Task: estimate the HSE06 hybrid DFT result for tetragonal RuSi2 (space group P4/mmm).
Answer: computed band gap 0.00 eV

Task: estimate the r2SCAN meta-GGA result for CdZn7Se8 (space group F-43m).
Answer: electron Frohlich coupling 0.385, electron polaron binding 11 meV, electron polaron mass 0.13 m_e, hole Frohlich coupling 0.924, hole polaron binding 28 meV and hole polaron mass 0.92 m_e